First-principles data

r²SCAN+U gives SrMn₄Cm₃O₁₂ (Pm, #6) an E_form of -2.81 eV atom⁻¹. r²SCAN gives MoFe₃Al₆Si₂ (P4/mmm, #123) an E_form of -0.28 eV atom⁻¹.